Computed values

We ran r2SCAN+rVV10 on tetragonal K4Re2OCl10 in I4/mmm and found that its formation energy is -1.70 eV per atom.
We ran r2SCAN+rVV10 on orthorhombic SrPdSnSb in Cmcm and found that its unscreened plasma energy of free electrons is 4.09 eV, its least unscreened plasma energy over polarisations is 2.74 eV, its lowest plasmon is 12.41 eV, its plasmonic quality −ε1/ε2 at 633 nm is 0.27, its sunlight absorbed by an opaque piece is 42 % and its daylight through a 10 nm film is 33 %.
When hexagonal LiBC(0001) surface in P63/mmc is calculated with DFT (r2SCAN), the surface energy is 1.25 J/m².
When monoclinic Sr3In2P4 in C2/c is calculated with r2SCAN+rVV10, the electron density of states mass is 0.73 m_e, the effective density of conduction states at 300 K is 1.6e+19 per cm³, the distance to the next conduction band is 0.07 eV, the hole mass is 0.42 m_e, the hole density of states mass is 0.45 m_e and the effective density of valence states at 300 K is 7.5e+18 per cm³.
We ran DFT (r2SCAN) on tetragonal Cd3Ga2Si2As4S4 in P-4 and found that its bulk modulus is 46 GPa.
When tetragonal Ca5Si3(112) surface in I4/mcm is calculated with DFT (r2SCAN), the work function is 2.26 eV.
When RbBa2LaTe4 in P2/m is calculated with r2SCAN+rVV10 shifted to the HSE06 gap, the calculated onset above band gap is 0.79 eV, the onset of direct absorption at 10 per μm is 2.58 eV, the direct absorption at 589 nm is 0.13 per μm and the efficiency of an ideal solar cell 0.5 μm thick by direct absorption is 11.2 %.
When CsWH2F8 in P-1 is calculated with r2SCAN+U, the mean electron effective mass is 34.00 electron masses.
When orthorhombic ScS2 in Immm is calculated with r2SCAN+rVV10, the net magnetic moment is 0.00 μB per atom.
When orthorhombic MgV2S4 in Pnnm is calculated with optB88-vdW (remark: doubtful: it includes the strain energy of another functional's geometry), the formation energy is -1.34 eV per atom.
We ran DFT (LDA) on monoclinic SnTeS4 in P2/m (sheared by +1.5% between the [100] and [010] axes) (remark: doubtful) and found that its hole mass (harmonic mean over directions) is 0.628 m_e.
When CsRbNa2Ti2O6 in Amm2 (+1.2% uniaxial strain along [100]) is calculated with DFT (r2SCAN), the lowest optical phonon at the zone centre (negative if imaginary) is 40.57 cm⁻¹, the mean electronic relative permittivity is 3.312 and the long-wavelength refractive index (mean over directions) is 1.820.
We ran B3LYP on tetragonal RuGa3 in P42/mnm and found that its highest zone-centre vibration of the computed cell is 295.0 cm⁻¹.
When Fm-3m LiF(100) on I4/mmm La2O2Te(102) is calculated with r2SCAN+rVV10 with HSE06 band edges, the valence offset (film less substrate) is -5.71 eV and the conduction offset (film less substrate) is 3.52 eV.
We ran HSE06 + spin-orbit coupling on cubic Cu3TaTe4 in P-43m and found that its undoped carriers of each sign (900 K) is 9e+15 per cm³.
When rhombohedral In4Al3P6Sb in R3m is calculated with DFT (PBEsol), the calculated band gap is 0.37 eV.
We ran r2SCAN+U on triclinic Lu2NiO4 in P-1 (remark: the magnetic order is undecided) and found that its largest atomic moment is 1.69 μB, its magnetisation is 0.26 T and its lead of parallel spins over the best other order is 0.0 meV per magnetic atom.
When orthorhombic RbBi(SCN)4 in P21212 is calculated with DFT (r2SCAN), the elastic constant (C44) is 6.3 GPa, the elastic constant (C55) is 7.3 GPa and the elastic constant (C66) is 10.5 GPa.
When interstitial Fe in BaZn2O3 in Immm is calculated with r2SCAN, against HSE06's band edges, the defect's deepest level, from the nearer band edge is 1.35 eV.
We ran r2SCAN with HSE06 band edges on Sm on Mg's site in Mg2SiO4 in P-3m1 (site 1a at 0 0 0) (remark: further charges may be stable) and found that its zero phonon line (hole capture at charge 0) is 5.75 eV, its relaxation energy (hole capture at charge 0) is 0.71 eV, its mean phonon energy (hole capture at charge 0) is 92 meV, its lower bound on the Huang Rhys factor (hole capture at charge 0) is 7.8, its classical barrier to nonradiative capture (hole capture at charge 0) is 8.89 eV and its emission peak if radiative (hole capture at charge 0) is 5.04 eV.
We ran optPBE-vdW on Se2Te in C2 (remark: doubtful: it relaxed to a cell whose proportions differ from the given one's by over 8%) and found that its volume is 30.0 Å³ per atom.
We ran DFT (r2SCAN) on BaAg2TiS4 in I222 and found that its elastic constant (C44) is 14.1 GPa, its elastic constant (C55) is 10.0 GPa and its elastic constant (C66) is 19.3 GPa.
We ran DFT (PBEsol) on monoclinic FeCoC in P2/m (superlattice with a 1 + 1 repeat) and found that its net magnetic moment is 0.49 μB per atom.
When triclinic Bi2Sb4O8Se in P-1 is calculated with MACE-MPA-0 (machine-learned potential), the shear modulus (Hill average) is 9.58 GPa, the Young's modulus (Hill average) is 21.43 GPa, the Poisson's ratio (Hill average) is 0.118, the longitudinal speed of sound in a polycrystal is 1.940 km/s, the transverse speed of sound in a polycrystal is 1.277 km/s and the elastic Debye temperature is 151.0 K.
We ran DFT (PBEsol) on cubic CsPbCl3 in Pm-3m (-0.5% biaxial strain in the (001) plane) and found that its energy relative to the unstrained cell is 0.463 meV/atom and its mean in-plane stress, positive in tension is -0.335 GPa.
When triclinic Ag5PtCl12 in P-1 is calculated with r2SCAN+rVV10, the energy above hull is 12 meV/atom, the cohesive energy is 2.73 eV/atom, the density is 4.70 g/cm³ and the formation energy with spin-orbit coupling is -0.638 eV/atom.
When melt-quenched amorphous HfO2-TiO2-SiO2 (molar ratio 77:12:11) is calculated with r2SCAN+rVV10 (remark: a learned potential made the glass; this method failed its lab check; its conductivities tend to be low), the Allen-Feldman thermal conductivity (100 K) is 0.390 W/(m K), the Allen-Feldman thermal conductivity (150 K) is 0.539 W/(m K), the Allen-Feldman thermal conductivity (200 K) is 0.654 W/(m K), the Allen-Feldman thermal conductivity (250 K) is 0.739 W/(m K), the Allen-Feldman thermal conductivity (400 K) is 0.881 W/(m K) and the Allen-Feldman thermal conductivity (500 K) is 0.926 W/(m K).
We ran DD-r2SCANH on tetragonal CsAuI3 perovskite in I4/mmm (r2SCAN+rVV10 optimized structure) and found that its calculated least direct gap is 0.82 eV. As measured, CsAuI3 (I4/mmm) has an optical gap of 1.31 eV (distorted perovskite, optical reflectivity).
We ran r2SCAN+U on monoclinic La5V2O12 in C2 and found that its calculated least direct gap is 1.56 eV.
We ran r2SCAN+rVV10 on W3Te4S2 in P3m1 and found that its volume is 23.5 Å³ per atom.
When tetragonal Sr3SnCl8 in I4/mmm is calculated with r2SCAN+rVV10, the electron density of states mass is 3.4 m_e, the effective density of conduction states at 300 K is 1.6e+20 per cm³, the distance to the next conduction band is 0.25 eV, the hole mass is 1.6 m_e, the hole density of states mass is 2.8 m_e and the effective density of valence states at 300 K is 1.2e+20 per cm³.
We ran DFT (r2SCAN) on monoclinic ScSeS in P21 and found that its formation energy is -1.65 eV per atom.